Calculated properties

We ran r²SCAN on Ba4Zr3TiO12 [P4/mmm] (at 6 GPa) and found that its conduction-band effective mass is 0.76 m_0.
We ran r²SCAN+rVV10 on monoclinic C₂₀H₁₄BN [P2₁] and found that its conduction-band effective mass is 9.50 m_0.
When rhombohedral InTlLi₂F₆ [R3̄] is calculated with r²SCAN, the conduction-band effective mass is 0.88 m_0.
We ran r²SCAN on rhombohedral SnInScSrO₆ [R3] and found that its conduction-band effective mass is 0.35 m_0.
We ran r²SCAN+U on CoV3(PO4)4 [P1] and found that its conduction-band effective mass is 5.50 m_0.
We ran TASK on Cu3VSTe3 [R3m] (remark: doubtful) and found that its conduction-band effective mass is 2.91 m_0.
We ran r²SCAN on orthorhombic GaCsH₄ [Pnma] and found that its conduction-band effective mass is 0.87 m_0.
When Li2Ba2SbBi [P-6m2] is calculated with LDA, the conduction-band effective mass is 0.33 m_0.